Calculated properties

At the DFT-r2SCAN level, YRh2B2C (Fmmm) shows a unit cell volume of 293.8 Å³, a number of formula units Z of 4 and a volume per atom of 12.24 Å³.
At the MACE-MPA-0 (machine-learned potential) level, Co2PtPd3Ni6 (Pmm2) shows a conventional cell volume (Z = 1) of 151.0 Å³ and a volume per atom of 12.58 Å³.
At the DFT-PBEsol level, orthorhombic Co5Pt intermetallic (Cmmm) shows a conventional cell volume of 135.5 Å³ and a number of atoms in the cell of 12.
According to DFT-HSE06, rhombohedral CaCuZn2 intermetallic (R3m) has a cell volume (hexagonal axes) of 247.0 Å³, a number of formula units Z of 3 and a volume per atom of 20.58 Å³.
According to SevenNet-l3i5+D3(BJ) (machine-learned potential), monoclinic cesium gold oxide CsAuO2 (C2/m) has a unit cell volume (Z = 2) of 166.0 Å³.
At the DFT-PBE level, HfTa2Nb2C5 (Imm2) shows a cell volume (20 atoms) of 229.3 Å³.
According to r2SCAN+rVV10, inverse perovskite Ca3PbO has a unit cell volume of 113.1 Å³ and a number of atoms in the cell of 5.
According to DFT-PBEsol, Na2SeI4 (I4/mmm) has a unit cell volume (14 atoms) of 504.8 Å³ and a volume per atom of 36.06 Å³.
At the DFT-PBEsol level, trigonal tantalum niobium carbide Ta4Nb2C3 (P31m) shows a conventional cell volume of 123.1 Å³ and a number of formula units Z of 1.
According to SevenNet-l3i5 (machine-learned potential), cubic SrF2 has a cell volume (12 atoms) of 201.4 Å³.
According to DFT-r2SCAN, rhombohedral La6RuRh2Pt intermetallic (R3) has a unit cell volume (hexagonal axes) of 892.5 Å³ and a number of atoms in the cell of 30.
According to vdW-DF-C09, tetragonal palladium silver sulfide Pd5Ag2S (I4mm) has a volume of the unit cell (16 atoms) of 248.1 Å³.
According to DFT-PBEsol, orthorhombic Pt8CuAg3Ga4 intermetallic (Immm) has a cell volume V (32 atoms) of 471.1 Å³.
According to DFT-PBEsol, ferroelectric CsH2AsO4 has a volume of the unit cell (64 atoms) of 1000 Å³.
According to DFT-r2SCAN, cubic PdSO4 (Im-3m) has a volume of the unit cell (Z = 12) of 1477 Å³ and a volume per atom of 20.52 Å³.
At the DFT-r2SCAN level, MgZnAl3 (P21/m) shows a unit cell volume of 174.7 Å³ and a number of atoms in the cell of 10.
According to vdW-DF-cx, hexagonal HfCo6Ge4Si2 (P-6m2) has a conventional cell volume (Z = 1) of 164.0 Å³.
At the rev-vdW-DF2 level, orthorhombic SnClI (Pnma) shows a volume of the conventional unit cell (Z = 4) of 373.0 Å³.
According to DFT-r2SCAN, tetragonal Zn4Se3S (I-42m) has a volume of the unit cell of 350.4 Å³, a number of formula units Z of 2 and a volume per atom of 21.90 Å³.
According to EAM (force field), monoclinic Co2PtNi2 intermetallic (C2/m) has a cell volume V of 114.9 Å³, a number of atoms in the cell of 10 and a volume per atom of 11.49 Å³.
At the MACE-MPA-0 (machine-learned potential) level, orthorhombic hafnium tantalum oxide HfTa3O8 (Pmmm) shows a unit cell volume (12 atoms) of 146.3 Å³.
According to MACE-MPA-0 (machine-learned potential), monoclinic zirconium molybdenum silicide Zr2MoSi2 (C2/m) has a cell volume V (20 atoms) of 352.3 Å³.
At the optB86b-vdW level, rhombohedral La3PtTeI2 (R3m) shows a cell volume (hexagonal axes, Z = 3) of 725.8 Å³.
According to DFT-PBEsol, wurtzite AlP has a unit cell volume (Z = 2) of 81.88 Å³ and a volume per atom of 20.47 Å³.
At the DFT-r2SCAN level, Nb2FeNiSn2 (I-42d) shows a unit cell volume of 421.9 Å³, a number of formula units Z of 4 and a volume per atom of 17.58 Å³.
According to MACE-MPA-0 (machine-learned potential), tetragonal cesium zinc arsenide CsZn4As3 (P4/mmm) has a unit cell volume (Z = 1) of 194.3 Å³.
At the r2SCAN+rVV10 level, cubic Rb4InGe3Br12 (Im-3m) shows a unit-cell volume of 1322 Å³ and a number of formula units Z of 2.
At the DFT-HSE06 level, monoclinic Ba2Sr3Ge2N6 (C2/c) shows a unit cell volume of 961.5 Å³ and a number of formula units Z of 4.
According to DFT-PBEsol, rhombohedral B4AlN2As3 (R3m) has a volume of the conventional unit cell (hexagonal axes) of 347.1 Å³, a number of formula units Z of 3 and a volume per atom of 11.57 Å³.
At the r2SCAN+rVV10 level, PdV4Te8 (R-3m) shows a conventional cell volume (hexagonal axes) of 993.3 Å³, a number of atoms in the cell of 39 and a volume per atom of 25.47 Å³.
At the PET-OMat-S (machine-learned potential) level, rhombohedral LuSF (R-3m) shows a unit-cell volume (hexagonal axes, Z = 6) of 330.9 Å³.
According to MACE-MPA-0 (machine-learned potential), TiNb5W2Al4 (I4mm) has a volume of the unit cell (24 atoms) of 401.4 Å³ and a volume per atom of 16.73 Å³.